Calculated properties

| Crystal | Symmetry | System | Theory | Zero-phonon transition energy for hole capture by the q = -1 defect [eV] |
|---|---|---|---|---|
| h-boron nitride | #194 | B_N defect | r2SCAN+rVV10 with HSE06 band edges | 3.27 |